Simulation summary

Formula, Space group, Method, Result
LiTlOsCl6, #163, r2SCAN+rVV10, dNN(Os–Cl) 2.34 Å; dNN(Li–Cl) 2.51 Å; dNN(Tl–Cl) 3.10 Å
Cs2Mg3F8, #12, r2SCAN meta-GGA, electron density-of-states effective mass 0.56 m0; conduction-band effective DOS at 300 K 1.1e+19 per cm³; energy separation to the next conduction band 1.07 eV; effective mass of a hole (m*h) 9.8 m0; hole DOS effective mass 9.2 m0; valence band effective density of states Nv at 300 K 7e+20 per cm³
film of β-Lu2Si2O7(010) on tetragonal SnO2(110), -, r2SCAN+rVV10, work of separation (WoS) 1.20 J m⁻²; shortest interatomic distance across the interface 2.02 Å; interface dipole potential -1.99 eV
ScZr5N4, #12, r2SCAN meta-GGA, elastic stiffness constant C44 80.5 GPa; elastic stiffness constant C55 89.2 GPa; elastic stiffness constant C66 126 GPa; elastic stiffness constant C15 -12.7 GPa; elastic stiffness constant C25 14.2 GPa; elastic stiffness constant C35 18.2 GPa